Simulation summary

| Compound | Space group | Theory | Density of states at the Fermi energy [per eV per atom] |
|---|---|---|---|
| MgB | R-3m | r2SCAN | 0.22 |